Calculated properties

At the MACE-MPA-0 (machine-learned potential) level, alpha-cristobalite GeO2 in P41212 shows a unit-cell volume (Z = 4) of 193.2 Å³.
At the r²SCAN level, NbIrSi in Pnma shows a unit-cell volume (12 atoms) of 177.6 Å³.
According to revPBE+D3(BJ), Mg2ZnO3 in P-3m1 has a unit-cell volume (Z = 1) of 57.17 Å³ and a volume per atom of 9.529 Å³.
At the LDA level, NbPt3Se8 in P2/m shows a unit-cell volume of 248.4 Å³, a number of atoms in the cell of 12 and a volume per atom of 20.70 Å³.
According to r²SCAN, RaAu2(SO4)4 in C2/m has a unit-cell volume (46 atoms) of 788.4 Å³ and a volume per atom of 17.14 Å³.
At the r²SCAN level, Sc2Fe3Al in P63/mmc shows a unit-cell volume (Z = 2) of 183.4 Å³.
At the HSE06 level, tetragonal zinc orthotitanate shows a unit-cell volume of 304.5 Å³ and a number of atoms in the cell of 28.
According to PBEsol, D03-ordered triiron aluminide has a unit-cell volume of 181.5 Å³ and a number of atoms in the cell of 16.
According to r²SCAN, LiBa2Au in R3m has a unit-cell volume (hexagonal axes) of 482.2 Å³ and a number of formula units Z of 3.
At the PET-OMat-S+D3(BJ) (machine-learned potential) level, rock salt sodium chloride shows a unit-cell volume of 173.5 Å³, a number of formula units Z of 4 and a volume per atom of 21.69 Å³.
According to LDA, PdHgIn4 in P4/mmm has a unit-cell volume of 136.6 Å³ and a number of formula units Z of 1.
At the PBE level, IGZO (InGaZnO4) in R3m shows a unit-cell volume (hexagonal axes, Z = 3) of 254.2 Å³.